First-principles data

* iridium nitride (IrN2) (Pnnm, #58): HSEsol unit cell volume (6 atoms) 52.74 Å³
* strontium gold oxide (SrAu2O4) (I41/a, #88): GGA-PBE unit cell volume (Z = 4) 407.7 Å³
* sodium cadmium arsenide (NaCd4As3) (R-3m, #166): PET-OMAD-S (machine-learned potential) unit cell volume (hexagonal axes, Z = 3) 574.1 Å³
* cesium rubidium tin iodide (CsRbSnI6) (P42/mmc, #131): vdW-DF2 unit cell volume (18 atoms) 863.5 Å³
* vanadium ruthenium silicide (V3Ru4Si) (P4/mmm, #123): r²SCAN unit cell volume 105.0 Å³, number of formula units Z 1
* NaHS (Cmcm, #63): r2SCAN-L unit cell volume (Z = 4) 195.6 Å³
* lanthanum tungsten arsenide (LaW2As5) (P4/mmm, #123): r2SCAN+rVV10 unit cell volume (8 atoms) 151.8 Å³
* Ag4Li2InGa intermetallic (P4/mmm, #123): PET-OMat-S (machine-learned potential) unit cell volume (8 atoms) 138.6 Å³